Calculated properties

Crystal & Theory & Remark & Result \\
\hline
α-Ce3Al & r2SCAN & - & Young's modulus 57 GPa \\
glassy Si25C35H40 (at.%, 2.067 g/cm3) & r²SCAN+rVV10 & a learned potential made the glass & Young's modulus 126 GPa; mean bond length 1.879 Å; formation energy -0.0436 eV/atom; pressure -0.28 GPa \\